DFT results

Formula & Space group & Method & Remark & Net magnetic moment per formula unit [μB] \\
\hline
TiNb$_{2}$C & Cmmm & r2SCAN & - & 0.00 \\
Co$_{2}$TaGe & I4/mmm & r2SCAN & - & 0.00 \\
RhCu2LiCl6 & C2, No. 5 & r2SCAN+rVV10 & - & 0.00 \\
MgCuO2 & P-6m2, No. 187 & PBE+D3(BJ) & - & 0.31 \\
Mn$_{3}$Pd$_{3}$Pt$_{2}$ & Cmmm & r2SCAN & - & 4.17 \\
Li2Cu3(SeO3)2(SeO4)2 & C2/c & r2SCAN+U & - & 0.00 \\
Ca$_{2}$MnP$_{2}$ & Cm & PBE & another spin order may be lower & 1.0 \\
FeNiTlTe2 & F222 & PBEsol & another spin order may be lower & 2.45 \\
MnSb & Cmcm & LDA & another spin order may be lower & 2.59 \\
W$_{3}$VCrN$_{5}$ & R3m & r2SCAN & not the ground state & 4.88 \\
Ir$_{8}$Ge$_{7}$B & Pm & r2SCAN & - & 0.00 \\
VPd$_{5}$ & Cmmm & LAK & other calculations of this phase find no net moment & 1.52 \\